Simulation summary

Ag3Cl2F [Cmc21] by r2SCAN shifted to the HSE06 gap => static refractive index n(0) 2.01, ion-clamped dielectric constant 4.04, refractive index at a wavelength of 589 nm 2.08, optical birefringence (λ → ∞) 0.009, double refraction for 589 nm light 0.009, optical absorption edge at 1 μm⁻¹ (direct transitions only) 2.91 eV
Fe8La4Ca3Ba9O30 [P1, triclinic] by r2SCAN+U => elastic modulus c24 0.1 GPa, elastic modulus c25 0.2 GPa, elastic modulus c26 0.6 GPa, elastic modulus c34 0.2 GPa, elastic modulus c35 -1.1 GPa, elastic modulus c36 -2.0 GPa
CoCaBaN2 [C2/m, monoclinic] by r²SCAN => crystallographic density Dx 4.60 g cm⁻³, decomposition energy ΔEd (compound minus competing phases) 55 meV atom⁻¹, cohesive energy 4.35 eV per atom
Pd3BiO6 [Cmmm, orthorhombic] by r²SCAN => elastic modulus c11 323 GPa, elastic modulus c12 157 GPa, elastic modulus c13 138 GPa, elastic modulus c22 304 GPa, elastic modulus c23 148 GPa, elastic modulus c33 210 GPa
CaPd8 [I4/mmm] by r²SCAN => perceptual lightness L* 83, colour parameter a* -1, CIE 1976 b* coordinate 6, C*ab 6
TiGeSe4 [Cmc21, orthorhombic] by r2SCAN and r2SCAN+rVV10 => highest polar longitudinal optical phonon frequency 335 1/cm
TiBiSbO6 [P312, trigonal] by r²SCAN => highest electromechanical coupling k² in the thickness-shear mode 0.7 %, maximum e31,f of a clamped film 1.04 C m⁻², max. energy harvesting FoM 3.1 GPa
Ni4SrO8 [R-3m, rhombohedral] by r2SCAN+U => bulk-to-shear modulus ratio 1.94, longitudinal speed of sound 6.19 km/s, sound velocity vT (shear mode) 3.42 km/s, average speed of sound 3.81 km/s, Debye temperature 485 K, minimum lattice thermal conductivity 1.3 W m⁻¹ K⁻¹
Ag2MgSc [P4/mmm, tetragonal] by r²SCAN => average Bader charge of Sc 1.55 e, average Bader charge of Mg 1.53 e, average Bader charge of Ag -1.54 e
GaInSTe [P-3m1, trigonal], ε_biax = -1.5% in the (0001) plane, all other strains zero by PET-MAD-S 1.6+D3(BJ) (machine-learned potential) => strain energy 3.516 meV atom⁻¹, mean in-plane normal stress in the tension-positive convention -1.390 GPa
high cristobalite (silica) by r²SCAN => shortest Si–O bond length 1.60 Å
Rh5Mg [R32, rhombohedral], pressure: 3 GPa by PBEsol => lowest optical phonon frequency at Γ (imaginary shown as negative) 119.2 1/cm
h-BN [P63/mmc], at 300 K by r2SCAN+rVV10 => median velocity of phonons carrying heat along the worst-conducting direction 2.4 km/s, median phonon lifetime (heat-carrying modes, minimum-κ direction) 7.5 ps
CsHoW2O8 [P-3m1] by r²SCAN => electron effective mass m* 1.40 m0
Co12Sc2P7 [P-6, hexagonal] by r²SCAN => magnetization 0.30 T, spin polarization at the Fermi level 23 %
Ruddlesden–Popper Ti2Nd2O5S2 by r²SCAN => centroid of the Nd-projected phonon DOS 138 1/cm, centroid of the Ti-projected phonon DOS 296 1/cm, centroid of the O-projected phonon DOS 394 1/cm, centroid of the S-projected phonon DOS 252 1/cm
La3Cu [Imm2] by PBEsol => D(E) averaged from about 0.2 eV below to about 0.2 eV above EF 1.097 states/eV per atom, ⟨vF⟩ 2.582 10⁵ m/s, modulus of rigidity (Hill average) 16.02 GPa, isotropic Young's modulus in the Voigt–Reuss–Hill (VRH) scheme 41.95 GPa, Hill-averaged Poisson ratio 0.309, longitudinal wave velocity of the polycrystalline aggregate 2.863 km/s
NiFeB2O6 [R-3, rhombohedral] by r2SCAN+U => Im ε_inter at ħω = 3 eV 2.6, Im ε_inter at ħω = 5 eV 2.4
IrScO4 [P21/c, monoclinic] by r²SCAN (remark: may be too low, without LO-TO splitting) => maximum phonon frequency 709 1/cm
Ir5Sc2SiB2 [P4/mbm, tetragonal], holes by r2SCAN with spin–orbit coupling (remark: The undoped crystal's own electrons and holes change the coefficient by 10 μV/K or more up to 10²¹ per cm³ at 300 K, up to 10²¹ at 600 K and up to 10²¹ at 900 K, and the second set's often at heavier doping and lower temperature too. Those values, of which some even have their sign reversed, hang on the overlap, and on giving electrons and holes the same relaxation time. r2SCAN can close a real gap. HSE06 gives these bands no gap) => thermopower at 900 K for a doping level of 1e+18 cm⁻³ -53 μV/K, thermopower at 900 K for a doping level of 1e+19 cm⁻³ -53 μV/K, thermopower at 900 K for a doping level of 1e+20 cm⁻³ -54 μV/K, thermopower at 900 K for a doping level of 1e+21 cm⁻³ -63 μV/K
Cu2P3O9 [C2/m, monoclinic] by r2SCAN+U => degree of spin polarization of the current -100 %
NiCa2 [Pnma, orthorhombic] by r²SCAN => magnetic moment per atom 0.00 Bohr magnetons per atom
SnY2CaO6 [R3, rhombohedral] by r²SCAN => lowest optical phonon frequency at Γ (imaginary shown as negative) 151.2 1/cm
C10H14ClMnN5O5 [P-1, triclinic] by HSE06 => calculated minimum direct energy gap 2.57 eV
WC-type niobium nitride [P-6m2, hexagonal], (10-11) facet, N termination above Nb and, on the other side, Nb termination above N by r²SCAN => mean surface energy γ 3.04 J/m², tensile surface stress averaged over both faces and all in-plane directions 4.4 N/m
Ga7InO12 [P-1, triclinic], conduction electrons by HSE06 with spin–orbit coupling => thermopower at 900 K for a doping level of 1e+18 cm⁻³ -467 μV/K, thermopower at 900 K for a doping level of 1e+19 cm⁻³ -273 μV/K, thermopower at 900 K for a doping level of 1e+20 cm⁻³ -107 μV/K
tin monoxide [Pmn21, orthorhombic], C-on-O substitution by r2SCAN+rVV10 with HSE06 band edges => E(3+/2+) - E_VBM 0.23 eV, E_CBM - E(3+/2+) 1.85 eV, E(2+/+) - E_VBM 0.52 eV, E_CBM - E(2+/+) 1.57 eV, E(+/0) - E_VBM 0.64 eV, donor ionization energy (+/0) 1.44 eV
zinc-blende magnesium selenide [F-43m, cubic], temperature: 300, mass of: Se, mass: 32.1 by Boltzmann equation in r2SCAN, with Se's mass set to 32.1 => relative coherence contribution to the lattice thermal conductivity at 300 K (BTE, r2SCAN, one element's mass changed) 0.76 %, Γ_4ph/Γ_total of heat-carrying phonons at 300 K (r2SCAN, BTE, mass of one element changed) 12.6 %, mean free path above which phonons carry half of the heat at 300 K (Boltzmann transport equation, r²SCAN, altered mass for one element) 69.1 nm, κL along a at 300 K (BTE, r2SCAN, one element's mass modified) 30.96 W m⁻¹ K⁻¹, r2SCAN lattice thermal conductivity κ_lat in the b direction at 300 K from the Boltzmann transport equation with one element's mass altered 30.96 W m⁻¹ K⁻¹, c-axis lattice thermal conductivity at 300 K from the Boltzmann transport equation in r2SCAN with the atomic mass of one element altered 30.96 W m⁻¹ K⁻¹
VAgK2Cl6 [P-3m1, trigonal], neutral Ag on the K site, supercell of 30 atoms by LDA => D(E) averaged from about 0.4 eV below to about 0.4 eV above EF 0.412 states/eV per atom, spin polarization P close to the Fermi level 99.33 %, total spin magnetic moment of the cell 6 μB, maximum local spin moment 2.142 μB
CaIrO3-type alumina by r²SCAN => wavenumber ν̃ of the most intense IR line 518 1/cm, IR intensity of the most intense mode 1334 km/mol, IR intensity summed over all modes 4446 km/mol, highest polar longitudinal optical phonon frequency 918 1/cm
monoclinic hafnium oxide, Al-Ba pair (Al(Hf)–Ba(Hf)) by HSE06 => complex binding energy ((Al(Hf)-Ba(Hf))′′′ from Al(Hf)′ + Ba(Hf)′′, energy cost of separating the pair) 0.58 eV
CeLi2RbI6 [R3, rhombohedral] by r2SCAN+U => average Bader charge of Rb 0.84 e, average Bader charge of Li 0.92 e, average Bader charge of Ce 1.88 e, average Bader charge of I -0.76 e